First-principles data

La<sub>2</sub>Pt<sub>5</sub>Ga<sub>3</sub> (space group Ibam, No. 72)
functional: DFT (r2SCAN)
density of states at the Fermi level: 0.52 per eV per atom

NdRhGe<sub>2</sub> (space group Cmcm, No. 63)
functional: DFT (r2SCAN)
density of states at the Fermi level: 0.45 per eV per atom

Sc<sub>2</sub>Se (space group P6<sub>3</sub>/mmc, No. 194)
functional: DFT (r2SCAN)
density of states at the Fermi level: 0.72 per eV per atom

LaMgSi (space group C2/m, No. 12)
functional: DFT (r2SCAN)
density of states at the Fermi level: 0.39 per eV per atom

HfGeTe (space group P4/nmm, No. 129)
functional: DFT (r2SCAN)
density of states at the Fermi level: 0.20 per eV per atom

Sc<sub>4</sub>HfPd<sub>5</sub> (space group P4/mmm, No. 123)
functional: DFT (r2SCAN)
density of states at the Fermi level: 0.72 per eV per atom

BaNiIrGe2 (space group I-4m2)
functional: DFT (r2SCAN)
density of states at the Fermi level: 0.48 per eV per atom

MnCoZn2 (space group I4/mmm)
functional: DFT (r2SCAN)
density of states at the Fermi level: 0.32 per eV per atom

CuMn2O4 (space group I41/amd)
functional: r2SCAN+U
density of states at the Fermi level: 0.31 per eV per atom

Fe<sub>3</sub>AsN (space group I4/mcm, No. 140)
functional: DFT (r2SCAN)
density of states at the Fermi level: 0.48 per eV per atom

La<sub>2</sub>MgPt<sub>3</sub>Ge<sub>4</sub> (space group P-4m2, No. 115)
functional: DFT (r2SCAN)
density of states at the Fermi level: 0.39 per eV per atom

Sc<sub>2</sub>Co<sub>12</sub>B<sub>7</sub> (space group P-6, No. 174)
functional: DFT (r2SCAN)
density of states at the Fermi level: 0.70 per eV per atom